compound & symmetry & method & remark & E − E(P42/mnm) [meV atom⁻¹] \\
\hline
TaS$_2$ & #205 & HISS+SOC & doubtful: it includes the strain energy of another functional's geometry & 311.2 \\